Calculated properties

r²SCAN gives Cu₂PSe₄ in #121 a phonon energy at which the cumulative resistivity at 77 K reaches 50% of its total of 8.2 meV.

r²SCAN predicts that La₂Zn₄Ga₃Sn in #115 has a minimum zinc–gallium bond distance d_min of 2.43 Å, a minimum zinc–tin bond distance d_min of 2.68 Å and a minimum lanthanum–gallium bond distance d_min of 3.32 Å.

r²SCAN predicts that La₂Rh₅Cu₂Sb in #127 has a mean ε2 over 800–2500 nm (interband only, no Drude term) of 32.

r²SCAN + spin-orbit coupling predicts that BiAsS₃ in #62 (remark: The undoped crystal's own electrons and holes change the coefficient by 10 μV/K or more up to 10¹⁹ per cm³ at 900 K, and the second set's often at heavier doping and lower temperature too. Those values hang on the gap, and on giving electrons and holes the same relaxation time. r2SCAN usually makes a gap too narrow. HSE06 gives these bands a gap of 1.29 eV) has a Seebeck tensor component S_aa at 600 K without doping of -295 uV/K, an intrinsic b-axis thermopower at 600 K of -674 uV/K, an intrinsic b-axis thermopower at 900 K of -462 uV/K, an intrinsic c-axis thermopower at 600 K of 565 uV/K and an intrinsic c-axis thermopower at 900 K of 391 uV/K.

r²SCAN+rVV10 predicts that RaP₃ in #14 has an average Bader volume of Ra of 30.7 Å³ and an average Bader volume of P of 24.8 Å³.

HSE predicts that Tl₂PbCr₂O₈ in #166 has a theoretical bandgap of 3.09 eV.

r²SCAN predicts that InGa7As8 in F-43m has an optical dielectric constant of 12.0, an ionic contribution to the dielectric constant of 2.14, a refractive index of 3.46, a Δn of 0.000, a below-bandgap Fresnel reflectance of 0.305 and an optical polarizability of 70.3 Å³ per formula unit.

r²SCAN gives KSO₂Cl in #4 an O 2p orbital occupancy per atom of 4.8 and a centroid of the occupied O 2p PDOS (E_VBM = 0) of -3.26 eV.

r²SCAN+rVV10 shifted to the HSE06 gap gives chloroaniline (C₆H₆ClN) in #14 a direct absorption edge (α = 1 μm⁻¹) of 5.23 eV, a theoretical offset of the absorption onset above the band gap of 0.05 eV, a direct absorption edge (α = 10 μm⁻¹) of 5.56 eV, a 589 nm absorption coefficient due to k-conserving transitions of 0.00 per μm and an ideal solar cell efficiency for a 0.5 μm thick absorber with direct absorption only of 0.0 %.

HSE06 + spin-orbit coupling gives AgInTeS₄ in #74 a Seebeck tensor component S_aa at 600 K without doping of -539 uV/K, a Seebeck tensor component S_aa at 900 K without doping of -332 uV/K, an intrinsic b-axis thermopower at 600 K of -680 uV/K, an intrinsic b-axis thermopower at 900 K of -493 uV/K, an intrinsic c-axis thermopower at 600 K of -647 uV/K and an intrinsic c-axis thermopower at 900 K of -369 uV/K.

r²SCAN predicts that Y₄GeAs₂S in #10 has an elastic stiffness C44 of 66.9 GPa, an elastic stiffness C55 of 66.6 GPa, an elastic stiffness C66 of 53.8 GPa, an elastic stiffness C15 of -18.2 GPa, an elastic stiffness C25 of 17.8 GPa and an elastic stiffness C35 of -3.2 GPa.

r²SCAN gives V₂AgAl in #129 a largest local moment of 1.95 Bohr magnetons, a μ_0M_s of 0.04 T and a magnitude of the spin polarisation of the Fermi-level density of states of 5 %.